First-principles data

Compound & Space group & Case & Functional & Remark & Maximum zone-center phonon frequency (no LO-TO splitting) [cm-1] \\
\hline
nickel(II) telluride & R3m & in the unit cell of PdTe & DFT-r2SCAN & without LO-TO splitting & 174 \\
Ti2SiSn & I-4m2 & - & PET-OMat-S (machine-learned potential) & without LO-TO splitting & 295 \\